Simulation summary

r2SCAN run on (1 0 2)-oriented GdBi₂O₄Cl surface in P4/mmm, terminated by O over O and Bi finished: moment within spheres of topmost atoms (Gd) = 6.86 μB
PBEsol run on Nb3MoCo2Cu2 in P4mm finished: volume = 14.0 Å³/atom